Computed values

compound; space group; case; method; remark; result; experimental value
FeRh2O6; P-31m; -; r2SCAN+U; -; net spin moment 0.22 μ_B/atom; -
C4H6FKN2O6S; P-1; -; r2SCAN+rVV10; -; "stiffness coefficient c45 -3.9 GPa; stiffness coefficient c46 -0.8 GPa; stiffness coefficient c56 1.3 GPa"; -
NbVNi6; P-6m2; -; r2SCAN; -; "polycrystalline transverse sound velocity 3.357 km/s; Debye temperature from elastic constants 495.6 K"; -
BaPdO3; P6322; -; PBEsol; -; B0 92 GPa; -
film of spinel ZnAl2S4(110) on cubic SrTiO3(110); -; -; r2SCAN+rVV10 with HSE06 band edges; -; "valence band step from the substrate to the film 0.80 eV; conduction band step from the substrate to the film 0.87 eV"; -
Sc6Ni5Sn; Cmmm; -; r2SCAN; -; cell volume per atom 16.8 Å³ per atom; -
Tl2GaPaCl8; P2/m; -; HSE06; -; calculated band gap Eg 1.94 eV; -
Ti3Cu2Zn; P4/mmm; keeping the Sc3Cu2Zn lattice; PBEsol; -; "density of states N(E) averaged over approximately EF ± 0.2 eV 1.005 states/eV per atom; spin polarization ratio near the Fermi energy -20.13 %; largest local magnetic moment (spin contribution) 0.822 μ_B"; -
Ba8In2Ga; C2/m; -; r2SCAN; -; "average partial charge on barium by Bader partitioning 0.85 e; average partial charge on indium by Bader partitioning -2.26 e; average partial charge on gallium by Bader partitioning -2.31 e"; -
CuAlSeS; I212121; (110) slab, outermost layer CuAlS2, subsurface CuAlSe2 and, on the other side, outermost layer CuAlSe2, subsurface CuAlS2; r2SCAN; -; "mean surface excess energy per unit area 0.54 J m⁻²; empty surface state depth below EC 0.21 eV; mean tensile surface stress averaged over in-plane directions 0.4 N/m"; -
Ba5Nb4O15; P-3m1; Sc dopant on a Ba site (site 3 of 3), sublattice concentration 1/5; HSE06; doubtful: it includes the strain energy of another functional's geometry; energy of substitution 0.39 eV; -
cubic yttrium(III) oxide; Ia-3; Y vacancy defect; PBE0; -; transition level ε(0/3-) measured from the VBM 2.18 eV; -
C18H8N4O2; C2/m; -2% uniaxial strain along [100]; r2SCAN+D3(BJ)-ATM; -; "E(ε) − E(0) 0.122 meV atom⁻¹; uniaxial stress (tension positive) -0.199 GPa"; -
Pd2AgZn; Fm-3m; external pressure of 8 GPa; HSE06; -; cell volume per atom 14.5 Å³ per atom; -
nickel perchlorate; R-3; -; r2SCAN+rVV10; -; "Ni RMS displacement per axis at 0 K 0.044 angstrom; Cl RMS displacement per axis at 0 K 0.043 angstrom; O RMS displacement per axis at 0 K 0.064 angstrom"; -
barium vanadium sulfide; Cmc21; (110) slab, t_film = 5.7 Å; HSE06; -; largest local magnetic moment (spin contribution) 1.095 μ_B; -
Ti2MoZn; P4/mmm; -; r2SCAN; -; density of states at the Fermi level 0.92 per eV per atom; -
Ti6ZnIn; Pm-3; -; r2SCAN; -; maximum local spin magnetic moment μ_spin within a sphere 0.50 μ_B; -
hexagonal GaN(0001)A with a hexagonal Sm(0001) overlayer; -; -; r2SCAN+rVV10 with HSE06 band edges; "this method failed a lab check: a barrier's change between two metals on one substrate; 4f levels left out"; "barrier height ΦBn 1.24 eV; barrier height ΦBp 1.95 eV"; -
tetragonal diiron boride; I4/mcm; (312) slab; r2SCAN; -; surface energy σ 2.73 J m⁻²; -
Li4Co3Sb5O16; Cm; -; r2SCAN+rVV10; -; ¹²¹Sb quadrupole coupling constant 15.78 mm/s; -
GdCuO3; Pnma; at 300 K; r2SCAN; -; "50% thermal conductivity accumulation frequency 62 cm^-1; 90% thermal conductivity accumulation frequency 182 cm^-1"; -
TiNbCr; Imma; -; r2SCAN; -; resistivity × MFP, worst axis 27.0 ×10⁻¹⁶ Ω m²; -
HfPdNiGa; F-43m; -; rSCAN; -; "density of states N(E) averaged over approximately EF ± 0.2 eV 0.602 states/eV per atom; average vF 4.194 10⁵ m/s"; -
Ca2CuIrO6; C2/m; -; r2SCAN; -; stiffness coefficient c46 -3.8 GPa; -
1L-CF/1L-MoSi2N4; -; -; r2SCAN+rVV10; -; "interlayer adhesion energy 18.2 meV/Å²; vdW gap width 2.92 angstrom; interface dipole barrier -0.0416 eV"; -
ZnIn2SnSb4; I-42m; -; r2SCAN + spin-orbit coupling; The undoped crystal's own electrons and holes change the coefficient by 10 μV/K or more up to 10¹⁹ per cm³ at 300 K, up to 10¹⁹ at 600 K and up to 10²⁰ at 900 K, and the second set's often at heavier doping and lower temperature too. Those values, of which some even have their sign reversed, hang on the gap, and on giving electrons and holes the same relaxation time. r2SCAN usually makes a gap too narrow. HSE06 gives these bands a gap of 0.22 eV; "thermoelectric power of the undoped crystal at room temperature with density-of-states scattering -45 uV/K; thermoelectric power of the undoped crystal at 600 K with density-of-states scattering -24 uV/K; thermoelectric power of the undoped crystal at 900 K with density-of-states scattering -23 uV/K"; -
wurtzite cadmium selenide; P63mc; -; r2SCAN+rVV10 and r2SCAN; signs depend on the cell's orientation; "piezoelectric coefficient d15 -12.3 pC/N; piezoelectric coefficient d31 -4.2 pC/N; piezoelectric coefficient d33 7.9 pC/N"; piezoelectric coefficient d15 = -10.51 pC/N (single crystal), piezoelectric coefficient d31 = -3.92 pC/N (6mm, single crystal, 298 K), piezoelectric coefficient d33 = 7.84 pC/N (single crystal)
SrCu4P3; P4/mmm; -; r2SCAN; -; "stiffness coefficient c11 191 GPa; stiffness coefficient c12 52.1 GPa; stiffness coefficient c13 71.6 GPa; stiffness coefficient c33 168 GPa; stiffness coefficient c44 62.0 GPa; stiffness coefficient c66 40.0 GPa"; -
La3IrIn; P21/m; -; r2SCAN; -; "spectral reflectance R(λ) at 450 nm 47 %; spectral reflectance R(λ) at 550 nm 52 %; spectral reflectance R(λ) at 633 nm 56 %; spectral reflectance R(λ) at 650 nm 56 %"; -
VZnAlGa; I-4m2; (1,1) superlattice; r2SCAN; -; "crystallographic density Dx 6.270 g/cm3; average distance from each atom to its closest neighbor 2.593 angstrom; a-axis length 3.667 angstrom; c-axis length 8.389 angstrom; average nearest-neighbor distance around Ga (CN = 12) 2.722 angstrom; average nearest-neighbor distance around Al (CN = 12) 2.722 angstrom"; -
Zr2Co; C2/m; -; r2SCAN; -; "real part of the relative permittivity at 633 nm -1.1; ε″(633 nm) 27"; -